Al2N5Sc2Y (R-3m) by LDA → volume of the unit cell (hexagonal axes, Z = 3) 310.9 Å³, volume per atom 10.36 Å³
Be3In2O4 (C222_1) by r2SCAN → volume of the unit cell 404.3 Å³, number of atoms in the cell 36, volume per atom 11.23 Å³